- TaNiP (Pnma): r2SCAN calculated density 11.76 g/cc, E_coh 6.14 eV per atom, density of states at the Fermi level 0.134 per eV per atom
- tetragonal TiTa₂Os₅ intermetallic (P4/mmm, no. 123): PBE calculated density 18.32 g/cc, E_compound − E_competing phases 218 meV per atom, E_coh 8.04 eV per atom, density of states at the Fermi level 1.16 per eV per atom
- NaIn2AlTe4 (I222): r2SCAN+rVV10 V/N 30.4 A^3/atom
- fcc Ag: rev-vdW-DF2 K0 98 GPa; vs experiment: bulk modulus 103 GPa (fcc, polycrystal)
- hexagonal LiLuHg₆ intermetallic (P6̄m2, no. 187): PBEsol logarithmic average phonon frequency ω_log 6.0 meV, London magnetic penetration depth of the defect-free crystal 47 nm, superconducting coherence length in the clean limit 581 nm, relative width of the superconducting gap distribution on the Fermi surface 42 %, electron–phonon coupling constant times mean square phonon energy 44 meV²
- tetragonal cesium lutetium gallium fluoride (CsLuGaF₇) (P4mm, no. 99): r2SCAN calculated density 4.73 g/cc, E_compound − E_competing phases 112 meV per atom, E_coh 4.86 eV per atom
- double perovskite Ba₂TmNbO₆: r2SCAN V/N 14.8 A^3/atom
- tetragonal La₅ZrIn₂ intermetallic (P4/mmm, no. 123): r2SCAN+rVV10 calculated density 7.00 g/cc, E_coh 4.38 eV per atom, density of states at the Fermi level 0.728 per eV per atom